Simulation summary

crystal & space group & theory & remark & result \\
\hline
Sc3Co2Pt & P4/mmm & r²SCAN & - & total magnetic moment per formula unit 0.89 μB \\
MnCoS & F-43m & revTPSS & another spin order may be lower & total magnetic moment per formula unit 4.00 μB \\
V2OF5 & P1 & r2SCAN+U & - & net moment per formula unit 0.00 μB \\
K2ICl3 & R-3m & PBE & - & net moment 0.00 μB/formula unit \\
Ir4Co5 & I4/mmm & HSE06 & - & net magnetic moment per f.u. 11.34 μ_B \\
beryllium titanate (BeTiO3) & Amm2 & r²SCAN & - & total spin moment 0.00 μB/formula unit \\
ZrCrN2 & P4/mmm & r²SCAN & another spin order may be lower & total magnetic moment 3.18 μB/formula unit \\
ZrNb3 & Fm-3m & r²SCAN & the magnetic order is undecided & magnetic moment 0.00 μB per formula unit \\
IrPSe4 & P2/m & r2SCAN+rVV10 & - & total spin moment per formula unit 0.00 μB \\
SrMo2O4(AsO4)2 & P21/c & r²SCAN & - & total spin moment 0.00 μB/formula unit \\
Mn4WN5 & P63/mmc & r²SCAN & - & magnetic moment 0.00 μB/formula unit \\
BaSb2Te2S2 & P-1 & r²SCAN & - & net magnetic moment 0.00 μB per formula unit \\
CsPd2Sb2 & C2/m & r²SCAN & - & total magnetic moment 0.00 μB/formula unit \\
VWO4 & C2/m & r2SCAN+U & - & total spin moment 0.00 μB per formula unit \\
Sr2MnGa3O8 & P21 & PBE+U & another spin order may be lower & total spin moment 4.00 μB per formula unit \\
FePd4Zn & P4/mmm & r²SCAN & not the ground state & total magnetic moment per formula unit 0.00 μB \\
Na2CdSe2 & P3m1 & r2SCAN+rVV10 & - & net moment per formula unit 0.00 μB \\
AgCdInS3 & Pna21 & r²SCAN & - & net moment 0.00 μB/formula unit \\
Cu3Co9O16 & Cm & r2SCAN+U & - & magnetic moment per formula unit 0.00 μB \\
ScTi4N5 & I4/m & r²SCAN & - & net moment per formula unit 0.00 μB \\
TiIrCoCu & F-43m & r²SCAN & another spin order may be lower & magnetic moment 0.86 μB/formula unit \\
LaGaAl & P6/mmm & r²SCAN & - & net moment per formula unit 0.00 μB \\
KCu2Sb & P-3m1 & vdW-DF3-opt2 & - & magnetic moment 0.00 μB per formula unit \\
MnH2S2 & C2/m & r2SCAN+rVV10 & - & net magnetic moment 0.00 μB/formula unit \\